Simulation summary

RbTe [Pbam] | PET-OMAD-S (machine-learned potential) | volume of the unit cell (8 atoms) 301.6 Å³ | volume per atom 37.71 Å³
LiH₂Cl₃ [C2/c] | DFT-r2SCAN | volume of the unit cell 424.3 Å³ | number of formula units Z 4
TaVGe₂ [P2₁/m] | DFT-r2SCAN | volume of the unit cell 125.9 Å³ | number of atoms in the cell 8 | volume per atom 15.74 Å³
Cs₂BaTe₂ [Ibam] | r²SCAN+rVV10 | volume of the unit cell 1118 Å³ | number of atoms in the cell 20
TaMo3CN3 [P3m1] | SevenNet-0 (machine-learned potential) | volume of the unit cell 99.48 Å³ | number of formula units Z 1 | volume per atom 12.44 Å³
Ca₂HgGe [Fm3̄m] | DFT-PBEsol | volume of the unit cell 390.6 Å³ | number of formula units Z 4 | volume per atom 24.41 Å³
In₂Sn [C2/m] | DFT-PBEsol | volume of the unit cell (Z = 4) 311.4 Å³
Hg₂ZnTe₃ [I4̄m2] | DFT-PBEsol | volume of the unit cell (Z = 2) 387.1 Å³